Calculated properties

Within DFT (r2SCAN), BaLaRh4 (F-43m) is found to have a bulk modulus K of 126 GPa.